Simulation summary

* Mg13ZnGe14Sb27P (P1), element: P: PBEsol, harmonic E_ZPE from PBEsol phonons 28.2 meV atom⁻¹, harmonic lattice entropy at 298 K from PBEsol phonons 2190 J/(mol K), P-projected mean phonon frequency from PBEsol 261 cm^-1, P-sublattice mean force constant with the PBEsol functional 139 N/m